{"formula": "LiMnAlAs2", "sg": "P-4m2", "xc": "DFT-r2SCAN", "unit-cell volume (Z = 1) [Å³]": 107.9, "volume per atom [Å³]": 21.58}